{"compound": "tetragonal Co2PdNi2", "space_group": "I4/mmm", "method": "EAM (force field)", "unit cell volume (Z = 2) [Å³]": 118.8}
{"compound": "monoclinic La3Si3Sb", "space_group": "P2/m", "method": "r²SCAN", "unit cell volume (Z = 4) [Å³]": 787.4}
{"compound": "rhombohedral PtPd2Ge4", "space_group": "R-3m", "method": "MACE-MPA-0 (machine-learned potential)", "unit cell volume (hexagonal axes, 21 atoms) [Å³]": 376.3}
{"compound": "trigonal Zn4S3Te", "space_group": "P3m1", "method": "Stillinger-Weber (force field)", "unit cell volume [Å³]": 177.6, "number of formula units Z": 1}
{"compound": "hexagonal Mg4Rh6Co3Pd", "space_group": "P6_3/mmc", "method": "GGA-PBE", "unit cell volume [Å³]": 438.2, "number of formula units Z": 2, "volume per atom [Å³]": 15.65}
{"compound": "monoclinic Mg3ZnAl", "space_group": "C2/m", "method": "r²SCAN", "unit cell volume [Å³]": 398.2, "number of atoms in the cell": 20}
{"compound": "rock salt ZrN", "space_group": "Fm-3m", "method": "DFT-LDA", "unit cell volume [Å³]": 93.00, "number of atoms in the cell": 8}
{"compound": "tetragonal Sr2CaWO6", "method": "r²SCAN", "unit cell volume [Å³]": 278.9, "number of formula units Z": 2, "volume per atom [Å³]": 13.95}
{"compound": "orthorhombic ZrTaO4F", "space_group": "P222_1", "method": "TM", "unit cell volume (Z = 2) [Å³]": 186.6}
{"compound": "In2Ga3Sb5", "space_group": "I-4m2", "method": "r²SCAN", "unit cell volume [Å³]": 626.4, "number of atoms in the cell": 20}
{"compound": "Fe2O3", "space_group": "C2/m", "method": "r²SCAN+U", "unit cell volume (Z = 16) [Å³]": 875.2}
{"compound": "Na3Li2F5", "space_group": "R-3m", "method": "revPBE+D3(BJ)", "unit cell volume (hexagonal axes) [Å³]": 324.4, "number of atoms in the cell": 30, "volume per atom [Å³]": 10.81}
{"compound": "Pb2ZrTiO6", "space_group": "Fm-3m", "method": "GGA-PBE", "unit cell volume [Å³]": 544.1, "number of atoms in the cell": 40, "volume per atom [Å³]": 13.60}
{"compound": "tetragonal Ta5W4Co", "space_group": "P4/mmm", "method": "HSE", "unit cell volume (10 atoms) [Å³]": 162.6, "volume per atom [Å³]": 16.26}
{"compound": "VSSe", "space_group": "Cm", "method": "r²SCAN+D3(BJ)", "unit cell volume (12 atoms) [Å³]": 226.3}
{"compound": "hexagonal WNi2", "space_group": "P6/mmm", "method": "GGA-PBEsol", "unit cell volume (3 atoms) [Å³]": 35.91}